When tetragonal CsSc2P2 (I4/mmm) is calculated with PBEsol, the unit-cell volume (10 atoms) is 294.3 Å³.
We ran LDA on tetragonal In4SnSb (P4mm) and found that its unit cell volume (6 atoms) is 156.6 Å³.
When monoclinic Nb2O3 (niobium(III) oxide) (C2/c) is calculated with HSE06, the conventional cell volume (20 atoms) is 222.8 Å³.
When tetragonal NaFeNb2O6 (P4/mmm) is calculated with MACE-MPA-0 (machine-learned potential), the unit cell volume (10 atoms) is 129.3 Å³.
When tetragonal Li4NbO4 (I4/m) is calculated with PBE, the cell volume V (Z = 2) is 198.8 Å³.
When cubic LaRu4P12 (Im-3) is calculated with PBE+D3, the unit cell volume is 516.5 Å³ and the number of atoms in the cell is 34.
We ran PBEsol on Cd2Ge2PBi2As (C2) and found that its unit cell volume is 452.6 Å³ and its number of formula units Z is 2.
When monoclinic Ca2YAgSe4 (P2/m) is calculated with r2SCAN+D3(BJ)-ATM, the cell volume (Z = 1) is 197.9 Å³ and the volume per atom is 24.74 Å³.
We ran r2SCAN on monoclinic Hg2Zn2STe3 (Pm) and found that its volume of the unit cell (8 atoms) is 235.9 Å³.
We ran r2SCAN+rVV10 on orthorhombic PbThI6 (Amm2) and found that its volume of the conventional unit cell is 614.2 Å³, its number of formula units Z is 2 and its volume per atom is 38.39 Å³.
When tetragonal Mn2FeGe (I4/mmm) is calculated with r2SCAN, the unit cell volume is 103.9 Å³ and the number of formula units Z is 2.
We ran PBEsol on triclinic Sc4La3BiO12 (P1) and found that its conventional cell volume is 264.1 Å³, its number of formula units Z is 1 and its volume per atom is 13.20 Å³.
When monoclinic BaSr4N2O2 (C2/m) is calculated with r2SCAN, the volume of the conventional unit cell (Z = 2) is 391.2 Å³ and the volume per atom is 21.73 Å³.
We ran r2SCAN+U on monoclinic Li3NiF6 (C2/m) and found that its unit cell volume (20 atoms) is 200.2 Å³.
When monoclinic Cd2PCl2 (C2/m) is calculated with MACE-MPA-0 (machine-learned potential) (remark: doubtful: it relaxed to a cell whose proportions differ from the given one's by over 8%), the unit cell volume is 522.7 Å³ and the number of formula units Z is 4.
We ran PBEsol on hexagonal Mn3Ge (P63/mmc) and found that its cell volume (8 atoms) is 92.00 Å³.